First-principles data

r²SCAN predicts that CaPdPt2Si2 (P-3m1) has a quadrupole coupling size (Pd) of 41.6 MHz, a highest NQR line (Pd) of 12.5 MHz, a field gradient Vzz (Si) of 4.20 ×10²¹ V/m² and a field gradient's asymmetry (Si) of 0.00.
r²SCAN predicts that monoclinic CsLiSO₃·2H₂O (Cm, monoclinic) has a quadrupole coupling size (Li) of 0.062 MHz, a highest NQR line (Li) of 0.031 MHz, a field gradient Vzz (S) of -19.9 ×10²¹ V/m², a field gradient's asymmetry (S) of 0.02, a quadrupole coupling size (S) of 33.5 MHz and a highest NQR line (S) of 16.7 MHz.
r2SCAN+rVV10 predicts that K3SbSe4 (R3c) has a quadrupole coupling size (Sb) of 22.5 MHz and a highest NQR line (Sb) of 6.74 MHz.
r²SCAN predicts that orthorhombic intermetallic La₇Co₂Zn₂ (Cmmm, orthorhombic) has a quadrupole coupling size (Zn) of 6.79 MHz and a highest NQR line (Zn) of 2.04 MHz.
r²SCAN predicts that tetragonal lanthanum scandium boride (LaScB₁₂) (P4/mmm, tetragonal) has a quadrupole coupling size (Sc) of 1.65 MHz and a highest NQR line (Sc) of 0.353 MHz.
r²SCAN gives rhombohedral NbHfCN (R3m, rhombohedral) a quadrupole coupling size (N) of 0.191 MHz and a highest NQR line (N) of 0.143 MHz.
r²SCAN gives monoclinic VLaOTe₂ (C2/m, monoclinic) a quadrupole coupling size (O) of 1.20 MHz and a highest NQR line (O) of 0.322 MHz.
r²SCAN predicts that orthorhombic intermetallic Sr₂NiPdAl₄ (Amm2, orthorhombic) has a quadrupole coupling size (Pd) of 136 MHz and a highest NQR line (Pd) of 40.5 MHz.
r²SCAN gives tetragonal barium calcium cobalt nitride (BaCa₄Co₂N₄) (P4/ncc, tetragonal) a quadrupole coupling size (Ca) of 3.43 MHz, a highest NQR line (Ca) of 0.695 MHz, a field gradient Vzz (Co) of -4.13 ×10²¹ V/m², a field gradient's asymmetry (Co) of 0.61, a quadrupole coupling size (Co) of 42.0 MHz and a highest NQR line (Co) of 8.65 MHz.
r2SCAN+rVV10 gives orthorhombic potassium indium tin chloride (KIn₂Sn₂Cl₇) (Imm2, orthorhombic) a quadrupole coupling size (In) of 124 MHz, a highest NQR line (In) of 20.6 MHz, a field gradient Vzz (Sn) of -11.0 ×10²¹ V/m² and a field gradient's asymmetry (Sn) of 0.53.
r²SCAN predicts that orthorhombic intermetallic TiCuIn (Cmcm, orthorhombic) has a quadrupole coupling size (Cu) of 2.13 MHz, a highest NQR line (Cu) of 1.07 MHz, a field gradient Vzz (In) of -10.0 ×10²¹ V/m², a field gradient's asymmetry (In) of 0.48, a quadrupole coupling size (In) of 187 MHz and a highest NQR line (In) of 30.5 MHz.
r²SCAN predicts that monoclinic Al₂Cu₂TeS₃ (C2, monoclinic) has a quadrupole coupling size (Al) of 1.30 MHz, a highest NQR line (Al) of 0.356 MHz, a field gradient Vzz (Te) of -16.8 ×10²¹ V/m² and a field gradient's asymmetry (Te) of 0.85.
r²SCAN predicts that hexagonal scandium iridium gallium silicide (Sc₃IrGa₃Si₂) (P6̄2m, hexagonal) has a quadrupole coupling size (Ga) of 33.8 MHz, a highest NQR line (Ga) of 17.5 MHz, a field gradient Vzz (Si) of -2.72 ×10²¹ V/m² and a field gradient's asymmetry (Si) of 0.00.
r2SCAN+U+rVV10 predicts that monoclinic potassium magnesium vanadium bromide (KMgVBr₆) (C2/c, monoclinic) has a quadrupole coupling size (Mg) of 0.696 MHz, a highest NQR line (Mg) of 0.197 MHz, a field gradient Vzz (V) of 6.72 ×10²¹ V/m², a field gradient's asymmetry (V) of 0.67, a quadrupole coupling size (V) of 8.44 MHz and a highest NQR line (V) of 1.72 MHz.
r²SCAN gives tetragonal intermetallic TaRu₄Ga₃ (I4/mmm, tetragonal) a quadrupole coupling size (Ru) of 7.27 MHz and a highest NQR line (Ru) of 2.12 MHz.
r²SCAN gives monoclinic intermetallic CaLaPd (P2₁/c, monoclinic) a quadrupole coupling size (La) of 34.5 MHz, a highest NQR line (La) of 7.15 MHz, a field gradient Vzz (Pd) of -8.81 ×10²¹ V/m², a field gradient's asymmetry (Pd) of 0.97, a quadrupole coupling size (Pd) of 141 MHz and a highest NQR line (Pd) of 37.4 MHz.
r²SCAN predicts that cubic magnesium sulfide (MgS₂) (Pa3̄, cubic) has a quadrupole coupling size (S) of 44.0 MHz and a highest NQR line (S) of 22.0 MHz.
r²SCAN predicts that double perovskite WMgCa₂O₆ has a quadrupole coupling size (Mg) of 1.28 MHz, a highest NQR line (Mg) of 0.370 MHz, a field gradient Vzz (W) of -3.44 ×10²¹ V/m² and a field gradient's asymmetry (W) of 0.45.
r²SCAN predicts that monoclinic scandium gold germanide (Sc₂AuGe) (P2₁/m, monoclinic) has a quadrupole coupling size (Ge) of 2.37 MHz and a highest NQR line (Ge) of 0.363 MHz.
r2SCAN+rVV10 predicts that monoclinic C₂₂H₈I₂O₂ (P2₁/c, monoclinic) has a quadrupole coupling size (I) of 1861 MHz and a highest NQR line (I) of 556 MHz.
r²SCAN gives orthorhombic NbLaSrBaO₆ (P222, orthorhombic) a quadrupole coupling size (Nb) of 5.38 MHz and a highest NQR line (Nb) of 0.855 MHz.
r2SCAN+rVV10 gives RbMnThS3 (Cmcm) a quadrupole coupling size (Mn) of 43.6 MHz, a highest NQR line (Mn) of 11.7 MHz, a field gradient Vzz (Th) of 18.7 ×10²¹ V/m², a field gradient's asymmetry (Th) of 0.58, a quadrupole coupling size (Th) of 1409 MHz and a highest NQR line (Th) of 399 MHz.
r²SCAN gives tetragonal intermetallic ScTiCu₄Al₂ (I4₁/amd, tetragonal) a quadrupole coupling size (Ti) of 1.05 MHz, a highest NQR line (Ti) of 0.225 MHz, a field gradient Vzz (Cu) of 0.14 ×10²¹ V/m², a field gradient's asymmetry (Cu) of 0.23, a quadrupole coupling size (Cu) of 0.751 MHz and a highest NQR line (Cu) of 0.379 MHz.
r2SCAN+U predicts that monoclinic lithium barium titanium fluoride (LiBaTiF₆) (C2/c, monoclinic) has a quadrupole coupling size (Ba) of 44.4 MHz, a highest NQR line (Ba) of 22.7 MHz, a field gradient Vzz (Ti) of 8.97 ×10²¹ V/m², a field gradient's asymmetry (Ti) of 0.28, a quadrupole coupling size (Ti) of 53.6 MHz and a highest NQR line (Ti) of 11.4 MHz.